| compound | space group | case | method | remark | result | experimental value |
|---|---|---|---|---|---|---|
| cubic perovskite strontium hafnate | - | (210) surface plane, outermost layer HfO₂, subsurface SrO, from the bulk band edges | DFT-HSE06 | - | surface electron affinity (EA) 0.77 eV | - |
| IrPTe | P213 | (001) surface, 9.0 Å film | DFT-HSE06 | - | surface electron affinity (EA) 4.48 eV | - |
| L21 TiRu₂Si | - | (111) surface plane, outermost layer a half layer of Ti, subsurface Ru, from the bulk band edges | DFT-r2SCAN | - | surface electron affinity (EA) 2.89 eV | - |
| double perovskite In₂MnNiO₆ | - | (111) surface plane, outermost layer 3 O, subsurface O, from the bulk band edges | r2SCAN+U | - | surface electron affinity (EA) 4.84 eV | - |
| Mg₃MnO₈B₂ | C2/m, monoclinic | (111) surface plane, outermost layer O, subsurface a half layer of Mg₂B₂, O, O, O and MgMn, from the bulk band edges | DFT-HSE06 | - | surface electron affinity (EA) 4.98 eV | - |
| RbScO2 | I-42d | (110) surface, 10.5 Å film | vdW-DF | - | surface electron affinity (EA) 1.33 eV | - |
| Y6IrI10 | P-1 | (010) surface, ending in I over I and Y, from the bulk band edges | DFT-HSE06 | - | surface electron affinity (EA) 3.68 eV | - |
| CuSi2P3 | Cc | (110) surface, ending in P over Si and P, from the bulk band edges | DFT-HSE06 | - | surface electron affinity (EA) 4.72 eV | - |
| Ga₇Te₁₀ | R32, rhombohedral | (11-20) surface plane, outermost layer Te, subsurface 2 Te, from the bulk band edges | DFT-HSE06 | - | surface electron affinity (EA) 3.73 eV | - |
| C₇H₆NNaO₃S₂ | P2₁2₁2₁, orthorhombic | (011) surface plane, outermost layer H, subsurface O (out of NaCHO₂N), CH, O, S (out of CS), a half layer of C₂H₄, C (out of CS), C₂HO, NaCHON (out of NaCHO₂N), C and C₂H₂S, from the bulk band edges | DFT-HSE06 | - | surface electron affinity (EA) 3.30 eV | - |
| Cu₅YBa₂S₆ | C2/m, monoclinic | (10-1) surface plane, outermost layer Cu, subsurface 2 S, from the bulk band edges | DFT-HSE06 | - | surface electron affinity (EA) 3.64 eV | - |
| AlAuClBr₃ | - | freestanding sheet | HSEsol | doubtful | electron affinity (EA) 3.13 eV | - |
| Ca2NiRuO6 | C2/m | (001) surface, ending in O over Ca, from the bulk band edges | DFT-r2SCAN | - | surface electron affinity (EA) 4.46 eV | - |
| SnRbCl₂I | P2₁/m, monoclinic | (110) surface plane, 9.2-Å-thick slab | DFT-PBEsol | - | surface electron affinity (EA) 3.06 eV | - |
| sulvanite-type copper niobium selenide | - | (100) surface plane, outermost layer a half layer of Cu, subsurface 2 Se, from the bulk band edges | DFT-r2SCAN | - | surface electron affinity (EA) 3.17 eV | - |
| SrCuBiS3 | P21/m | (010) surface, 7.9 Å film | PBEsol+D3(BJ) | - | surface electron affinity (EA) 3.16 eV | - |
| Cu₃Er₂RbS₅ | Cmcm, orthorhombic | (010) surface plane, outermost layer RbS₂, subsurface 2 Cu, from the bulk band edges | DFT-HSE06 | 4f levels left out | surface electron affinity (EA) 2.43 eV | - |
| Cd₄MgS₅ | I-4, tetragonal | (132) surface plane, outermost layer Cd4MgS5, subsurface Cd4MgS5, from the bulk band edges | DFT-HSE06 | - | surface electron affinity (EA) 4.14 eV | - |
| CdBeSi₂As₄ | I-4, tetragonal | (110) surface plane, outermost layer As, subsurface BeSi, from the bulk band edges | DFT-HSE06 | - | surface electron affinity (EA) 3.79 eV | - |
| lanthanum diarsenide | P2₁/c, monoclinic | (12-1) surface plane, outermost layer La, subsurface LaAs₃, from the bulk band edges | DFT-HSE06 | - | surface electron affinity (EA) 3.32 eV | - |
| CsP₇ | Pbcm, orthorhombic | (100) surface plane, outermost layer P, subsurface 2 P, from the bulk band edges | DFT-HSE06 | - | surface electron affinity (EA) 3.08 eV | - |
| PZT 20/80 | Cmm2, orthorhombic | (130) surface plane, outermost layer O, subsurface TiO, from the bulk band edges | DFT-r2SCAN | - | surface electron affinity (EA) 3.24 eV | - |
| CoB₂S₄O₁₆ | P2₁/c, monoclinic | (10-2) surface plane, outermost layer a half layer of O, subsurface a half layer of O and S, from the bulk band edges | r2SCAN+U | - | surface electron affinity (EA) 5.25 eV | - |
| SrAg2NiF6 | P21/c | (001) surface, ending in F over 2 Ag, from the bulk band edges | r2SCAN+U | - | surface electron affinity (EA) 3.99 eV | - |
| CrMnF₄ | P2₁/c, monoclinic | (100) surface plane, outermost layer F, subsurface Cr, from the bulk band edges | DFT-HSE06 | - | surface electron affinity (EA) 1.53 eV | - |
| orthorhombic-I zirconia | Pbca, orthorhombic | (011) surface plane, outermost layer Zr, subsurface 2 O, from the bulk band edges | DFT-HSE06 | - | surface electron affinity (EA) 2.06 eV | ZrO2 (phase not stated): surface electron affinity 2.07 eV |
| VBaN₂ | Cmce, orthorhombic | (041) surface plane, outermost layer Ba, subsurface a half layer of N and 2 N, from the bulk band edges | DFT-r2SCAN | - | surface electron affinity (EA) 1.62 eV | - |
| Fe₃Ba₄Se₁₀ | P2₁/c, monoclinic | (010) surface plane, outermost layer Se, subsurface a half layer of Fe, Se, Se, Ba, Ba and Fe, from the bulk band edges | r2SCAN+rVV10 | - | surface electron affinity (EA) 4.31 eV | - |
| thallium(III) fluoride | Pnma, orthorhombic | (100) surface plane, outermost layer F, subsurface 2 F, Tl and F, from the bulk band edges | DFT-HSE06 | - | surface electron affinity (EA) 8.58 eV | - |
| LiLa2OsO6 | P21/c | (001) surface, ending in half a plane of La2O2 over 2 O, LiOs, 2 O, La2O2 and 2 O, from the bulk band edges | DFT-r2SCAN | - | surface electron affinity (EA) 1.92 eV | - |
| LiLa2HO3 | Immm | (101) surface, ending in half a plane of LiO over O, from the bulk band edges | DFT-HSE06 | - | surface electron affinity (EA) 1.62 eV | - |
| MnPO₄F | P-1, triclinic | (01-1) surface plane, outermost layer a half layer of O, subsurface P, a half layer of O and 2 O, from the bulk band edges | r2SCAN+U | - | surface electron affinity (EA) 7.65 eV | - |